DFT results

Crystal & Symmetry & Method & Result \\
\hline
HfNi₂GeO₆ & R3, no. 146 & r2SCAN+U & r.m.s. amplitude of thermal vibration of O along the c-axis at T = 298 K 0.070 Å; square root of the mean-square displacement (MSD) of O along an axis normal to c at 298 K 0.066 Å \\
PtLa₃O₇ & Cmcm, no. 63 & DFT (r2SCAN) & u_rms(O) along a at 298 K 0.100 Å; O rms displacement from equilibrium along b, ⟨u_b²⟩^(1/2), at 298 K 0.114 Å; r.m.s. amplitude of thermal vibration of O along the c-axis at T = 298 K 0.084 Å \\
MgGeO₃ ilmenite & - & DFT (r2SCAN) & r.m.s. amplitude of thermal vibration of Mg along the c-axis at T = 298 K 0.069 Å; square root of the mean-square displacement (MSD) of Mg along an axis normal to c at 298 K 0.067 Å; r.m.s. amplitude of thermal vibration of Ge along the c-axis at T = 298 K 0.057 Å; square root of the mean-square displacement (MSD) of Ge along an axis normal to c at 298 K 0.051 Å; r.m.s. amplitude of thermal vibration of O along the c-axis at T = 298 K 0.066 Å; square root of the mean-square displacement (MSD) of O along an axis normal to c at 298 K 0.063 Å \\
CdI2-type MgI₂ & P-3m1, no. 164 & r2SCAN+rVV10 & r.m.s. amplitude of thermal vibration of Mg along the c-axis at T = 298 K 0.165 Å; square root of the mean-square displacement (MSD) of Mg along an axis normal to c at 298 K 0.130 Å; r.m.s. amplitude of thermal vibration of I along the c-axis at T = 298 K 0.140 Å; square root of the mean-square displacement (MSD) of I along an axis normal to c at 298 K 0.127 Å \\
FePS & Pmn21 & DFT (r2SCAN) & u_rms(Fe) along a at 298 K 0.059 Å; Fe rms displacement from equilibrium along b, ⟨u_b²⟩^(1/2), at 298 K 0.049 Å; r.m.s. amplitude of thermal vibration of Fe along the c-axis at T = 298 K 0.051 Å; u_rms(P) along a at 298 K 0.064 Å; P rms displacement from equilibrium along b, ⟨u_b²⟩^(1/2), at 298 K 0.055 Å; r.m.s. amplitude of thermal vibration of P along the c-axis at T = 298 K 0.058 Å \\
SrSnSiO5 & C2/c & DFT (r2SCAN) & u_rms(Sr) along a at 298 K 0.120 Å; Sr rms displacement from equilibrium along b, ⟨u_b²⟩^(1/2), at 298 K 0.066 Å; r.m.s. amplitude of thermal vibration of Sr along the c-axis at T = 298 K 0.174 Å; u_rms(Sn) along a at 298 K 0.064 Å; Sn rms displacement from equilibrium along b, ⟨u_b²⟩^(1/2), at 298 K 0.064 Å; r.m.s. amplitude of thermal vibration of Sn along the c-axis at T = 298 K 0.058 Å \\
BaZnS2 & Pnma & r2SCAN+rVV10 & u_rms(S) along a at 298 K 0.136 Å; S rms displacement from equilibrium along b, ⟨u_b²⟩^(1/2), at 298 K 0.100 Å; r.m.s. amplitude of thermal vibration of S along the c-axis at T = 298 K 0.104 Å \\
FrGeCl3 & R3m & r2SCAN+rVV10 & r.m.s. amplitude of thermal vibration of Fr along the c-axis at T = 298 K 0.188 Å; square root of the mean-square displacement (MSD) of Fr along an axis normal to c at 298 K 0.184 Å; r.m.s. amplitude of thermal vibration of Ge along the c-axis at T = 298 K 0.134 Å; square root of the mean-square displacement (MSD) of Ge along an axis normal to c at 298 K 0.137 Å; r.m.s. amplitude of thermal vibration of Cl along the c-axis at T = 298 K 0.191 Å; square root of the mean-square displacement (MSD) of Cl along an axis normal to c at 298 K 0.190 Å \\
Au₂LaO₄ & C2/c, no. 15 & DFT (r2SCAN) & u_rms(La) along a at 298 K 0.078 Å; La rms displacement from equilibrium along b, ⟨u_b²⟩^(1/2), at 298 K 0.074 Å; r.m.s. amplitude of thermal vibration of La along the c-axis at T = 298 K 0.076 Å; u_rms(Au) along a at 298 K 0.075 Å; Au rms displacement from equilibrium along b, ⟨u_b²⟩^(1/2), at 298 K 0.069 Å; r.m.s. amplitude of thermal vibration of Au along the c-axis at T = 298 K 0.075 Å \\
Al₂SrGe₂ & P-3m1, no. 164 & DFT (r2SCAN) & r.m.s. amplitude of thermal vibration of Sr along the c-axis at T = 298 K 0.095 Å; square root of the mean-square displacement (MSD) of Sr along an axis normal to c at 298 K 0.092 Å; r.m.s. amplitude of thermal vibration of Al along the c-axis at T = 298 K 0.092 Å; square root of the mean-square displacement (MSD) of Al along an axis normal to c at 298 K 0.089 Å; r.m.s. amplitude of thermal vibration of Ge along the c-axis at T = 298 K 0.085 Å; square root of the mean-square displacement (MSD) of Ge along an axis normal to c at 298 K 0.083 Å \\
Ga₂TeSe₄ & I4/m, no. 87 & r2SCAN+rVV10 & r.m.s. amplitude of thermal vibration of Ga along the c-axis at T = 298 K 0.086 Å; square root of the mean-square displacement (MSD) of Ga along an axis normal to c at 298 K 0.115 Å; r.m.s. amplitude of thermal vibration of Te along the c-axis at T = 298 K 0.096 Å; square root of the mean-square displacement (MSD) of Te along an axis normal to c at 298 K 0.116 Å; r.m.s. amplitude of thermal vibration of Se along the c-axis at T = 298 K 0.100 Å; square root of the mean-square displacement (MSD) of Se along an axis normal to c at 298 K 0.107 Å \\
KBiGeS4 & P21/c & r2SCAN+rVV10 & u_rms(K) along a at 298 K 0.173 Å; K rms displacement from equilibrium along b, ⟨u_b²⟩^(1/2), at 298 K 0.194 Å; r.m.s. amplitude of thermal vibration of K along the c-axis at T = 298 K 0.136 Å; u_rms(Bi) along a at 298 K 0.108 Å; Bi rms displacement from equilibrium along b, ⟨u_b²⟩^(1/2), at 298 K 0.136 Å; r.m.s. amplitude of thermal vibration of Bi along the c-axis at T = 298 K 0.138 Å \\
NaH₂AsO₄·H₂O & P2₁/m, no. 11 & r2SCAN+rVV10 & u_rms(Na) along a at 298 K 0.150 Å; Na rms displacement from equilibrium along b, ⟨u_b²⟩^(1/2), at 298 K 0.142 Å; r.m.s. amplitude of thermal vibration of Na along the c-axis at T = 298 K 0.130 Å; u_rms(H) along a at 298 K 0.177 Å; H rms displacement from equilibrium along b, ⟨u_b²⟩^(1/2), at 298 K 0.178 Å; r.m.s. amplitude of thermal vibration of H along the c-axis at T = 298 K 0.168 Å \\
triclinic Gd₂Si₂O₇ & - & DFT (r2SCAN) & u_rms(O) along a at 298 K 0.089 Å; O rms displacement from equilibrium along b, ⟨u_b²⟩^(1/2), at 298 K 0.086 Å; r.m.s. amplitude of thermal vibration of O along the c-axis at T = 298 K 0.089 Å \\
Ca6Co(CN2)2N3 & P21212 & DFT (r2SCAN) & u_rms(Ca) along a at 298 K 0.088 Å; Ca rms displacement from equilibrium along b, ⟨u_b²⟩^(1/2), at 298 K 0.090 Å; r.m.s. amplitude of thermal vibration of Ca along the c-axis at T = 298 K 0.090 Å; u_rms(Co) along a at 298 K 0.075 Å; Co rms displacement from equilibrium along b, ⟨u_b²⟩^(1/2), at 298 K 0.084 Å; r.m.s. amplitude of thermal vibration of Co along the c-axis at T = 298 K 0.087 Å \\
ZnSiO3 & Pbca & DFT (r2SCAN) & u_rms(O) along a at 298 K 0.085 Å; O rms displacement from equilibrium along b, ⟨u_b²⟩^(1/2), at 298 K 0.085 Å; r.m.s. amplitude of thermal vibration of O along the c-axis at T = 298 K 0.101 Å \\
Ba₂CuP₂O₈ & C2/m, no. 12 & DFT (r2SCAN) & u_rms(Ba) along a at 298 K 0.086 Å; Ba rms displacement from equilibrium along b, ⟨u_b²⟩^(1/2), at 298 K 0.093 Å; r.m.s. amplitude of thermal vibration of Ba along the c-axis at T = 298 K 0.092 Å; u_rms(Cu) along a at 298 K 0.085 Å; Cu rms displacement from equilibrium along b, ⟨u_b²⟩^(1/2), at 298 K 0.072 Å; r.m.s. amplitude of thermal vibration of Cu along the c-axis at T = 298 K 0.097 Å \\
CrCuBaTe₃ & P2₁/m, no. 11 & r2SCAN+rVV10 & u_rms(Ba) along a at 298 K 0.123 Å; Ba rms displacement from equilibrium along b, ⟨u_b²⟩^(1/2), at 298 K 0.093 Å; r.m.s. amplitude of thermal vibration of Ba along the c-axis at T = 298 K 0.112 Å; u_rms(Cu) along a at 298 K 0.143 Å; Cu rms displacement from equilibrium along b, ⟨u_b²⟩^(1/2), at 298 K 0.120 Å; r.m.s. amplitude of thermal vibration of Cu along the c-axis at T = 298 K 0.126 Å \\
CuZn2F8 & C2/m & DFT (r2SCAN) & u_rms(F) along a at 298 K 0.117 Å; F rms displacement from equilibrium along b, ⟨u_b²⟩^(1/2), at 298 K 0.113 Å; r.m.s. amplitude of thermal vibration of F along the c-axis at T = 298 K 0.122 Å \\
MgHfWO6 & P42nm & DFT (r2SCAN) & r.m.s. amplitude of thermal vibration of O along the c-axis at T = 298 K 0.070 Å; square root of the mean-square displacement (MSD) of O along an axis normal to c at 298 K 0.077 Å \\
RbNH₂SO₃ & Pbca, no. 61 & DFT (r2SCAN) & u_rms(H) along a at 298 K 0.194 Å; H rms displacement from equilibrium along b, ⟨u_b²⟩^(1/2), at 298 K 0.185 Å; r.m.s. amplitude of thermal vibration of H along the c-axis at T = 298 K 0.208 Å; u_rms(S) along a at 298 K 0.115 Å; S rms displacement from equilibrium along b, ⟨u_b²⟩^(1/2), at 298 K 0.128 Å; r.m.s. amplitude of thermal vibration of S along the c-axis at T = 298 K 0.124 Å \\
Ag₃AsO₄ & C2/c, no. 15 & DFT (r2SCAN) & u_rms(O) along a at 298 K 0.144 Å; O rms displacement from equilibrium along b, ⟨u_b²⟩^(1/2), at 298 K 0.147 Å; r.m.s. amplitude of thermal vibration of O along the c-axis at T = 298 K 0.131 Å \\
ZnBaOSe & Cmcm, no. 63 & DFT (r2SCAN) & u_rms(O) along a at 298 K 0.135 Å; O rms displacement from equilibrium along b, ⟨u_b²⟩^(1/2), at 298 K 0.120 Å; r.m.s. amplitude of thermal vibration of O along the c-axis at T = 298 K 0.115 Å; u_rms(Se) along a at 298 K 0.082 Å; Se rms displacement from equilibrium along b, ⟨u_b²⟩^(1/2), at 298 K 0.093 Å; r.m.s. amplitude of thermal vibration of Se along the c-axis at T = 298 K 0.108 Å \\
SrCo₂P₂O₈ & P-1, no. 2 & r2SCAN+U & u_rms(Sr) along a at 298 K 0.096 Å; Sr rms displacement from equilibrium along b, ⟨u_b²⟩^(1/2), at 298 K 0.093 Å; r.m.s. amplitude of thermal vibration of Sr along the c-axis at T = 298 K 0.085 Å; u_rms(Co) along a at 298 K 0.095 Å; Co rms displacement from equilibrium along b, ⟨u_b²⟩^(1/2), at 298 K 0.091 Å; r.m.s. amplitude of thermal vibration of Co along the c-axis at T = 298 K 0.093 Å \\